First-principles data

BeCdP4Sn2 (space group I-4) by DFT-r2SCAN => Fröhlich coupling constant α_h 0.20, Fröhlich α for electrons 0.18